When FeLu6Sb2 (space group P-62m) is calculated with r2SCAN meta-GGA, the mean imaginary part of the interband dielectric function from 800 to 2500 nm is 28.

When CaPtSi2 (space group Cmcm) is calculated with r2SCAN meta-GGA, the mean imaginary part of the interband dielectric function from 800 to 2500 nm is 26.

We ran r2SCAN meta-GGA on ordered Zr0.5Ti0.5Rh (space group Cmcm) and found that its mean imaginary part of the interband dielectric function from 800 to 2500 nm is 35.

When Ru4MnTi5 (space group P4/mmm) is calculated with r2SCAN meta-GGA, the mean imaginary part of the interband dielectric function from 800 to 2500 nm is 24.

When Cu5BaAs3 (space group Cmcm) is calculated with r2SCAN meta-GGA, the mean imaginary part of the interband dielectric function from 800 to 2500 nm is 20.

We ran r2SCAN meta-GGA on Ga2Zr4CN (space group P-3m1) and found that its mean imaginary part of the interband dielectric function from 800 to 2500 nm is 28.

We ran r2SCAN meta-GGA on RuReV4 (space group P4/mmm) and found that its mean imaginary part of the interband dielectric function from 800 to 2500 nm is 38.

We ran r2SCAN meta-GGA on Al6Zn3La2 (space group P-62m) and found that its mean imaginary part of the interband dielectric function from 800 to 2500 nm is 24.

We ran r2SCAN meta-GGA on RhIr3Ge4 (space group Pm) and found that its mean imaginary part of the interband dielectric function from 800 to 2500 nm is 12.

When Au8Ag2Sb (space group P4/mmm) is calculated with r2SCAN meta-GGA, the mean imaginary part of the interband dielectric function from 800 to 2500 nm is 45.

We ran r2SCAN meta-GGA on Mo3C2 (space group R-3c) and found that its mean imaginary part of the interband dielectric function from 800 to 2500 nm is 46.

When In5Ir2Y (space group Immm) is calculated with r2SCAN meta-GGA, the mean imaginary part of the interband dielectric function from 800 to 2500 nm is 34.

We ran r2SCAN+rVV10 on Nb2TiS6 (space group C2/m) and found that its mean imaginary part of the interband dielectric function from 800 to 2500 nm is 8.5.

When Mg2CaGe (space group P4/nmm) is calculated with r2SCAN meta-GGA, the mean imaginary part of the interband dielectric function from 800 to 2500 nm is 16.

When WTa3 (space group P2/m) is calculated with r2SCAN meta-GGA, the mean imaginary part of the interband dielectric function from 800 to 2500 nm is 22.

When Ru5TaZr2B2 (space group P4/mbm) is calculated with r2SCAN meta-GGA, the mean imaginary part of the interband dielectric function from 800 to 2500 nm is 13.